CuMoO$_4$-III | r2SCAN+U | net moment per formula unit 0.00 μB
manganese carbide (Mn$_5$C$_2$) (#15) | DFT (r2SCAN) | net moment per formula unit 1.27 μB
strontium ruthenium niobium oxide (Sr$_2$RuNbO$_6$) (#87) | SCAN | net moment per formula unit 1.0 μB
nickel scandium nitride (NiSc$_4$N$_3$) (#63) | DFT (r2SCAN) | net moment per formula unit 0.00 μB
calcium mercury zinc selenide (Ca$_2$HgZnSe$_4$) (#121) | DFT (r2SCAN) | net moment per formula unit 0.00 μB
lutetium titanium fluoride (LuTiF$_6$) (#225) | DFT (r2SCAN) | net moment per formula unit 0.00 μB
Sr$_2$CoZnO$_2$Se$_2$ (#156) | LDA+U (remark: not the ground state) | net moment per formula unit 3.00 μB
Sc$_2$H$_3$Cl$_2$ (#166) | r2SCAN+rVV10 | net moment per formula unit 0.00 μB
hexagonal Na$_3$Sb | r2SCANh | net moment per formula unit 0.00 μB
Heusler ScNi$_2$Ga | DFT (PBE) | net moment per formula unit 0.00 μB
YMgPd (P-62m) | DFT (r2SCAN) | net moment per formula unit 0.00 μB
AlMnPd$_6$ intermetallic (#123) | DFT (r2SCAN) | net moment per formula unit 4.71 μB
CrSO$_4$ (#15) | LC-ωPBE (remark: other calculations of this phase find no net moment) | net moment per formula unit 4.00 μB
Y$_2$Fe$_{15}$Al$_2$ intermetallic (#166) | DFT (PBE) | net moment per formula unit 27.66 μB
Pt2Ti5N4 (P-3m1) | DFT-LDA | net moment per formula unit 0.00 μB
rubidium potassium phosphide (Rb$_3$K$_3$P$_2$) (#156) | DFT (r2SCAN) | net moment per formula unit 0.00 μB
zinc thorium sulfide (ZnTh$_6$S$_4$) (#63) | DFT (r2SCAN) | net moment per formula unit 0.00 μB
Rb$_3$SeS$_4$ (#116) | r2SCAN+rVV10 | net moment per formula unit 0.00 μB
silver lead niobium oxide (AgPb$_2$Nb$_3$O$_{10}$) (#8) | HSEsol | net moment per formula unit 0.00 μB
C$_{20}$H$_{14}$MnS$_{10}$ (#2) | DFT (r2SCAN) (remark: another spin order may be lower) | net moment per formula unit 3.00 μB
rubidium bismuth iron oxide (Rb$_2$Bi$_2$Fe$_2$O$_7$) (#164) | DFT (r2SCAN) | net moment per formula unit 0.00 μB
nickel niobium silicide (Ni$_2$NbSi) (#4) | DFT (r2SCAN) | net moment per formula unit 0.00 μB
ZrCo6As4 (P-6m2) | DFT (r2SCAN) | net moment per formula unit 0.00 μB
C15 NbCr2 (Fd-3m) | HSE06+D3 | net moment per formula unit 0.2 μB